Simulation summary

| formula | symmetry | system | functional | lowest optical phonon at the zone centre (negative if imaginary) [cm⁻¹] |
|---|---|---|---|---|
| Hf₂PTe₂ | R3̄m | keeping the Hf₂PSe₂ lattice | r²SCAN+D3(BJ) | 82.25 |
| AuPbAs | R3m | - | DFT (r2SCAN) | 44.08 |
| Mg₂CdNi₃Zn₂ | Immm | - | hybrid DFT (HSE06) | 76.33 |
| Li₂ZnGeTe₂Se₂ | P1 | - | DFT (r2SCAN) | 54.73 |